1. BaCuTiSe<sub>3</sub> (space group No. 63): DFT (r2SCAN) V/N 23.3 Å³ per atom